First-principles data

When Fr₂KI₃ [P3̄m1, No. 164] is calculated with DFT (r2SCAN), the unit cell volume is 671.7 Å³, the number of formula units Z is 2 and the volume per atom is 55.98 Å³.